Calculated properties

Be(N3)Br in P21/c by r²SCAN+rVV10 -> total moment μ_tot 0.00 μB per formula unit
Co-Ag-Cu compound Co2AgCu4 in C2/m, monoclinic by vdW-DF-C09 (remark: another spin order may be lower) -> magnetic moment 3.24 μB per formula unit
MgO in Fm-3m by r²SCAN+U -> magnetic moment 0.00 μB per formula unit
rubidium potassium arsenide RbK2As7 in P-1, triclinic by r²SCAN+rVV10 -> total magnetic moment 0.00 μB/formula unit
gallium selenide GaSe in P-3m1, trigonal by r²SCAN+rVV10 -> net moment per formula unit 0.00 μB
Fe-Co compound FeCo in Pmma, orthorhombic by EV93 (remark: another spin order may be lower) -> magnetic moment 3.95 μB/formula unit
Na2GeWN4 in Pmn21, orthorhombic by DFT (r2SCAN) -> total moment μ_tot 0.00 μB per formula unit
Ho-Ni-Zn compound HoNi4Zn in F-43m, cubic by DFT (r2SCAN) (remark: 4f moments left out) -> magnetic moment 0.00 μB per formula unit
Mn-Zn-Al compound Mn3Zn2Al in P-3m1, trigonal by DFT (r2SCAN) -> magnetic moment per formula unit 3.25 μB
barium osmium arsenide BaOs2As2 in I4/mmm, tetragonal by DFT-PBEsol -> total spin moment per formula unit 0.00 μB
GdVO4 in I41/amd by hybrid DFT (HSE06) (remark: other calculations of this phase find no net moment) -> total spin moment 7.00 μB per formula unit
SrSb2Te10 in C2221 by DFT (r2SCAN) -> magnetic moment per formula unit 0.00 μB
barium bismuth iridium oxide Ba2BiIrO6 in R-3, rhombohedral by DFT-PBE -> net magnetic moment 2.0 μB per formula unit
Ru-In-Ga compound RuInGa2 in P42/mnm, tetragonal by DFT (r2SCAN) -> magnetic moment 0.00 μB per formula unit
Co-Pt compound CoPt2 in P-3m1, trigonal by DFT (r2SCAN) (remark: the magnetic order is undecided) -> magnetic moment 2.65 μB/formula unit
4Hc-TaSe2 in P63mc by optB86b-vdW -> net magnetic moment per f.u. 0.00 Bohr magnetons
lanthanum iridium telluride La4Ir2Te in R-3m, rhombohedral by r²SCAN+rVV10 -> magnetic moment 0.00 μB/formula unit
FeNi8Au2 in C2/m by r²SCAN-L (remark: another spin order may be lower) -> net magnetic moment 7.71 μB per formula unit
HfGeSi in Cmcm, orthorhombic by optB86b-vdW -> magnetic moment 0.00 μB/formula unit
Mn6Bi3SeS2 in C2/m, monoclinic by HSEsol (remark: another spin order may be lower) -> net magnetic moment 27.86 μB per formula unit
Fe-Co-Pd compound Fe2CoPd in P4/mmm, tetragonal by DFT-PBEsol (remark: another spin order may be lower) -> net moment 7.70 μB/formula unit
potassium gadolinium fluoride K3GdF6 in P21/c, monoclinic by PBE0 -> magnetic moment per formula unit 7.0 μB
MnCo4Al3 in R-3m by DFT-PBEsol (remark: another spin order may be lower) -> net moment 4.16 μB/formula unit
Pd-Sn compound PdSn in Pnma, orthorhombic by DFT (r2SCAN) -> total magnetic moment 0.00 μB/formula unit
SbO(PO4) in C2/c, monoclinic by r²SCAN+rVV10 -> magnetic moment per formula unit 0.00 μB
Mn-Fe-Pt-Ni compound MnFe3Pt3Ni in Pmm2, orthorhombic by DFT-PBEsol (remark: another spin order may be lower) -> total spin moment 13.45 μB/formula unit
silver manganese selenide Ag4MnSe4 in I-42m, tetragonal by DFT (r2SCAN) -> total magnetic moment 3.1 μB/formula unit
tungsten iridium boride W2IrB2 in Immm, orthorhombic by r²SCAN+rVV10 -> magnetic moment 0.00 μB/formula unit
AgSbTe in Pnma, orthorhombic by r²SCAN+rVV10 -> magnetic moment 0.00 μB/formula unit
rutile NiF2 in P42/mnm, tetragonal by revPBE (remark: in its own antiferromagnetic order) -> total spin moment per formula unit 0.00 μB
scandium hafnium nitride Sc3Hf2N4 in C2/m, monoclinic by DFT (r2SCAN) -> total spin moment 0.00 μB/formula unit
betaI-Li2CoSiO4 by r²SCAN+U -> net moment 0.00 μB/formula unit